ThCoBN (P4/nmm, No. 129) / r2SCAN / unit-cell volume 98.96 Å³ / number of formula units Z 2
Gd2Mn2O7 (Fd-3m) / r2SCAN+U / unit cell volume 1002 Å³ / number of atoms in the cell 88
CaH2CdO2Cl2 (P3m1, No. 156) / r2SCAN / unit-cell volume 123.5 Å³ / number of atoms in the cell 8
Ir3InAl2 (P4/mmm, No. 123) / HSE12s / conventional cell volume 86.00 Å³ / number of atoms in the cell 6
PaPd2Sn (Fm-3m, No. 225) / r2SCAN / volume of the conventional unit cell (16 atoms) 319.7 Å³
NiRhF6 (R-3, No. 148) / r2SCAN+U / unit cell volume (hexagonal axes, Z = 3) 285.4 Å³
Ti3V3Al2C4 (P3m1) / r2SCAN / volume of the conventional unit cell 141.0 Å³ / number of atoms in the cell 12 / volume per atom 11.75 Å³
LiBaAs (P63/mmc, No. 194) / r2SCAN / unit cell volume 163.7 Å³ / number of formula units Z 2 / volume per atom 27.28 Å³
LaYGa2 (P4/mmm, No. 123) / PET-OMat-S (machine-learned potential) / unit cell volume 99.12 Å³ / number of atoms in the cell 4 / volume per atom 24.78 Å³
TaSbS5 (I4mm, No. 107) / MACE-MPA-0 (machine-learned potential) / unit-cell volume 496.8 Å³ / number of formula units Z 2
TaRh2Al3 (P4/mmm, No. 123) / HSE06 / cell volume V 85.31 Å³ / number of atoms in the cell 6
BCl3 (P63/m, No. 176) / r2SCAN+D3(BJ) / unit-cell volume 204.7 Å³ / number of atoms in the cell 8